Computed values

crystal, space group, functional, hole deformation potential Ξh [eV]
SnGe4Te4Se, "R3m, #160", "strained cells' levels (r2SCAN, without spin-orbit coupling)", 3.7
Sc2GeI2, "R-3m, #166", "strained cells' levels (r2SCAN, without spin-orbit coupling)", 2.2